DFT (r2SCAN) gives rhombohedral TiP3TeO12 in R3c, rhombohedral a nearest-neighbour bond length d(P–O) of 1.51 angstrom, a nearest-neighbour bond length d(Ti–O) of 1.91 angstrom and a nearest-neighbour bond length d(Te–O) of 1.99 angstrom.
r²SCAN+rVV10 predicts that rhombohedral NaCeTeS in R3m, rhombohedral has a ⟨V_Bader⟩(Na) of 9.9 Å³, a ⟨V_Bader⟩(Ce) of 21.6 Å³, a ⟨V_Bader⟩(Te) of 47.2 Å³ and a ⟨V_Bader⟩(S) of 36.0 Å³.
hybrid DFT (HSE06) gives Mg2Sc7InTiTe14Se2 in R3m a computed energy gap of 0.7 eV.
DFT (r2SCAN) gives orthorhombic MnFe5Pt6 in Cmmm, orthorhombic (remark: not the ground state) a net magnetic moment μ of 1.9 μ_B/atom.
DFT (r2SCAN) gives tetragonal YRhSi in P4/nmm, tetragonal an ε″ (interband, 0.5 eV) of 38, an ε″ (interband, 0.75 eV) of 33, an ε″ (interband, 1 eV) of 35, an ε″ (interband, 1.25 eV) of 27, an ε″ (interband, 1.5 eV) of 22 and an ε″ (interband, 2 eV) of 16.
r²SCAN+U predicts that Li2Mn2OF6 in P-1 has a mean atomic volume of 11 Å3/atom.
Experiment gives RbF (Fm-3m) a formation enthalpy of -557.7 kJ/mol (B1, 298.15 K). r²SCAN+rVV10 gives rock-salt RbF in Fm-3m an enthalpy of formation of -2.9 eV atom⁻¹.
r²SCAN+U predicts that orthorhombic TlCdMoF7 in Cmcm, orthorhombic has a net magnetic moment μ of 0.2 μ_B/atom.
DFT (r2SCAN) predicts that rhombohedral Ba2Pd6InSi in R-3m, rhombohedral has a V_zz at the Si nucleus of 5.16 ×10²¹ V/m² and a silicon electric field gradient (EFG) asymmetry parameter of 0.00.
r²SCAN+U gives orthorhombic Na2CaVO(PO4)2 in Pnma, orthorhombic an electron effective mass m_n* (density of states) of 14 m_0, a 300 K effective density of conduction-band states N_C of 1.3e+21 cm⁻³, an energy offset of the next same-spin conduction band of 0.00 eV, a separation between E_c↑ and E_c↓ of 0.77 eV, a hole eff. mass of 23 m_0 and a hole density-of-states effective mass of 11 m_0.
r²SCAN+D3(BJ) predicts that triclinic AsCl2Br in P1, triclinic (remark: without LO-TO splitting) has a highest Γ-point phonon frequency of 361 cm⁻¹.
DFT (r2SCAN) predicts that the trigonal LiIrCuZn3(01-12) surface in P3m1, trigonal has an E_surf of 1.3 J/m².
DFT (PBEsol) predicts that tetragonal La2AsSe in P4/mmm, tetragonal has a lowest optical phonon frequency at Γ (imaginary shown as negative) of 75.77 cm⁻¹, a phonon-limited in-plane resistivity ρ_ab at 300 K of 19.69 μΩ·cm, a c-axis ρ_e-ph at 300 K of 19.09 μΩ·cm, an electron-phonon coupling strength λ of 0.236 and an electron mean free path (EMFP) at 300 K of 10.54 nm.
a fit to the RPA's screening (on r²SCAN's bands) predicts that tetragonal Bi4Au2O9 in P-421c, tetragonal has an inverse screening length μ of 1.32 Å⁻¹.
DFT (r2SCAN) gives orthorhombic HoPd2Si in Pnma, orthorhombic a number of electrons in occupied 5d states per Ho atom of 2.0, an occupied Ho 5d band centre relative to E_F of -2.97 eV, a number of electrons in occupied 4d states per Pd atom of 9.3, an occupied Pd 4d band centre relative to E_F of -3.79 eV, a number of electrons in occupied 3p states per Si atom of 3.0 and an occupied Si 3p band centre relative to E_F of -3.66 eV.
DFT (r2SCAN) gives tetragonal ZnTiN2 in I-42d, tetragonal a lowest optical phonon frequency at Γ (imaginary shown as negative) of 158.1 cm⁻¹, a κ_l,avg (300 K) of 27.39 W/m·K, a κ_L,c(300 K) of 29.61 W/m·K and an orientation-averaged phonon thermal conductivity at 300 K for isotopically pure material of 28.52 W/m·K.
r²SCAN+rVV10 predicts that monoclinic PtSn2Bi2Se2 in C2/m, monoclinic has a 11 component of the elastic stiffness tensor in Voigt notation of 89.1 GPa, a 12 component of the elastic stiffness tensor in Voigt notation of 22.8 GPa, a 13 component of the elastic stiffness tensor in Voigt notation of 23.8 GPa, a 22 component of the elastic stiffness tensor in Voigt notation of 55.1 GPa, a 23 component of the elastic stiffness tensor in Voigt notation of 23.7 GPa and a 33 component of the elastic stiffness tensor in Voigt notation of 43.4 GPa.
DFT (r2SCAN) gives orthorhombic La5Pt6 in Cmmm, orthorhombic a DOS at E_F with SOC of 0.63 per eV per atom and an atomisation energy per atom including spin-orbit effects of 5.75 eV atom⁻¹.
DFT (r2SCAN) gives monoclinic Ca2ScSbO6 in P21/c, monoclinic a Bader partial charge averaged over Ca sites of 1.60 e, a Bader partial charge averaged over Sc sites of 2.11 e, a Bader partial charge averaged over Sb sites of 3.06 e and a Bader partial charge averaged over O sites of -1.40 e.
DFT (r2SCAN) gives orthorhombic Sr8InAl2 in Immm, orthorhombic an enthalpy of formation of -0.1 eV atom⁻¹.
DFT (r2SCAN) predicts that orthorhombic VW4B3 in Cmcm, orthorhombic has a computed energy gap of 0.0 eV.
hybrid DFT (HSE06) gives rhombohedral Pb3MgCl8 in R-3m, rhombohedral a computed minimum direct band gap of 4.30 eV, a computed band gap including spin-orbit coupling of 3.71 eV and a computed lowest direct bandgap including spin-orbit interaction of 3.84 eV.
r²SCAN+rVV10 gives Ta2O5(110) (B-type pentoxide structure) with a CuAu(101) overlayer (remark: this method failed a lab check: a work of adhesion's change between two substrates) an interface separation energy of 0.87 J/m², a work of adhesion W_ad (at most 2γ_metal) of 0.87 J/m² and an equilibrium contact angle of 112 °.
DFT (r2SCAN) predicts that cubic InAl2S4 in Fd-3m, cubic has a mean atomic volume of 20 Å3/atom.
N12 gives rhombohedral Mg2LaTaO6 in R-3, rhombohedral (+1% uniaxial strain along [11-20]) (remark: doubtful) a CBM effective mass of 2.99 m_0.
DFT (r2SCAN) predicts that orthorhombic BaYON in Pca21, orthorhombic has a Bader partial charge averaged over Ba sites of 1.44 e, a Bader partial charge averaged over Y sites of 1.98 e, a Bader partial charge averaged over O sites of -1.48 e and a Bader partial charge averaged over N sites of -1.94 e.
phonons alone in r²SCAN, at 300 K predicts that rock-salt ScS in Fm-3m has an electron mean free path λ at 300 K (r2SCAN, with any SOC correction) of 2.8 nm and an intrinsic (phonon-limited) resistivity ρ_e-ph at T = 300 K (r²SCAN plus SOC correction, if any) of 31.75 μΩ·cm.
r²SCAN with HSE06 band edges predicts that a Zn-on-Cd antisite defect in orthorhombic Cd3ZnO4 in Pmn21, orthorhombic (site 4b at 0.25 0.33 0.5, in the growth that favours it most) (remark: Its formation energy is below zero at every Fermi level, so either the crystal takes up this defect in bulk, or a competing phase that would limit it isn't listed) has a formation energy with the Fermi level at midgap of -0.13 eV.
r²SCAN+U predicts that ZnNiSnF6 in P312 has a compression modulus of 79 GPa.
DFT (r2SCAN) gives the (312) surface of W4Mo in I4/m an E_surf of 3.6 J/m².
DFT (r2SCAN) gives monoclinic Nb3O7F in Cm, monoclinic a computed minimum direct band gap of 3.50 eV.
DFT (r2SCAN) predicts that monoclinic HfSe2S in P21/m, monoclinic has a net magnetic moment μ of 0.0 μ_B/atom.